Simulation summary

We ran r2SCAN+rVV10 on C4H14Cl2N2S2Te [P-1] and found that its Cl 3p electron count per atom (filled states) is 5.7 and its centre of gravity of the occupied Cl 3p states with respect to the top of the valence band is -1.82 eV. When the interface of GaAsP (6.25% P) with Ge grown on Ge(110) is calculated with HSE06+SOC (remark: this method failed a lab check: barrier for electrons), the CBO (second layer relative to the first layer) is -0.030 eV. We ran DFT-r2SCAN on Zr6CN5 [C2/m] and found that its C46 is 31.2 GPa. We ran DFT-r2SCAN on Co3In2B2 [Cmmm] and found that its V/N is 11.9 Å³/atom. When CuMnP2Se6 [C2] is calculated with r2SCAN+rVV10, the Φ_monolayer is 5.48 eV, the net magnetic moment of the monolayer is 4 μB per formula unit, the layer height h from lowest to highest nucleus is 3.47 Å, the bulk interlayer spacing is 6.68 Å and the shortest interlayer contact distance d_min is 3.89 Å. We ran DFT-HSE06 on K3Sr3P2Sb [P-62m] and found that its computed minimum direct band gap is 0.911 eV. We ran DFT-r2SCAN on a neutral Ga monovacancy (VGa) in BiGa2Al(BO3)4 [C2] (Ga-rich) and found that its formation energy of the unrelaxed defect is 11.38 eV and its change in total magnetic moment is 1 μB. We ran DFT-PBEsol on NaMg2AlSeS3 [Cm] and found that its lattice constant a is 8.580 Å, its lattice parameter b is 8.664 Å, its unit-cell edge length c is 6.542 Å, its ρ is 2.437 g/cc, its mean nearest-neighbour (NN) spacing is 2.379 Å and its β (conventional cell) is 129.9 deg.